DFT results

[PET-OMAD-S (machine-learned potential)] Hf3TaTi2N6 (C2/m, no. 12): unit cell volume (Z = 2) = 254.0 Å³
[PET-OMat-S (machine-learned potential)] Ta8Ge (I4/mmm, no. 139): unit cell volume (18 atoms) = 323.2 Å³
[r2SCAN] Mg4Rh3Au (I4/mmm, no. 139): unit cell volume = 243.5 Å³, number of atoms in the cell = 16
[r²SCAN+D3(BJ)] In4Ga4SSe7 (P3m1, no. 156): unit cell volume = 425.4 Å³, number of formula units Z = 1
[MACE-MPA-0 (machine-learned potential)] Ba2TlNbO6 (I4/m, no. 87): unit cell volume = 313.5 Å³, number of atoms in the cell = 20, volume per atom = 15.67 Å³
[r²SCAN+rVV10] Pb2TiO5 (Pc, no. 7): unit cell volume = 1025 Å³, number of formula units Z = 10, volume per atom = 12.81 Å³
[PBE] WRuIr2O8 (P2/m): unit cell volume = 133.0 Å³, number of formula units Z = 1
[r²SCAN+D4] SbTe2 (P-3m1, no. 164): unit cell volume (3 atoms) = 96.42 Å³
[r²SCAN+rVV10] PbMgGe2O6 (R-3, no. 148): unit cell volume (hexagonal axes) = 740.4 Å³, number of formula units Z = 6, volume per atom = 12.34 Å³
[PBE+D3(BJ)] YOI (P4/nmm): unit cell volume = 139.4 Å³, number of formula units Z = 2, volume per atom = 23.23 Å³
[r2SCAN] CoIr4 (R-3m): unit cell volume (hexagonal axes, 15 atoms) = 204.9 Å³
[r²SCAN+D3(BJ)] Sb4Te4SeS (P2/m): unit cell volume = 303.7 Å³, number of formula units Z = 1
[revTPSS] HgCl2 (Pnma, no. 62) (remark: it relaxed far from the starting structure): unit cell volume (Z = 4) = 449.4 Å³
[r2SCAN] ZnSnBr6 (R-3): unit cell volume (hexagonal axes) = 676.1 Å³, number of atoms in the cell = 24
[r²SCAN+rVV10] scheelite-type NaIO4 (I4_1/a, no. 88): unit cell volume (24 atoms) = 324.0 Å³
[PET-OMat-S (machine-learned potential)] HfTa2NbC4 (C2/m): unit cell volume (16 atoms) = 185.1 Å³